Simulation summary

rhombohedral MnO3Se (R3c) was studied in r2SCAN+U, where its volume of the unit cell (hexagonal axes, Z = 6) equals 383.4 Å³ and its volume per atom equals 12.78 Å³.
Within r2SCAN+D3(BJ), tetragonal Ga2Hf5Ru4Sc (I4/mmm) is found to have a cell volume V (Z = 2) of 407.9 Å³.
Within r2SCAN+rVV10, Ga5GeSb3Te (P1) is found to have a volume of the unit cell (Z = 1) of 275.2 Å³.
tetragonal Al8As2CsOs8Ru8Ti6 (P4/mmm) was studied in r2SCAN, where its volume of the unit cell (Z = 1) equals 517.8 Å³.
Within GFN1-xTB (tight binding), orthorhombic ordered Sn0.5Ge0.5 (Imm2) is found to have a cell volume V of 453.0 Å³, a number of atoms in the cell of 16 and a volume per atom of 28.31 Å³.
tetragonal BiTeZr3 (P4/nmm) was studied in r2SCAN+rVV10, where its unit cell volume (10 atoms) equals 255.3 Å³.
rhombohedral AlGaO3 (R3c) was studied in PET-OMAD-S (machine-learned potential), where its unit cell volume (hexagonal axes, 30 atoms) equals 273.4 Å³.
η-AuSn4 (Ccce) was studied in HISS+SOC, where its unit-cell volume (Z = 4) equals 498.7 Å³.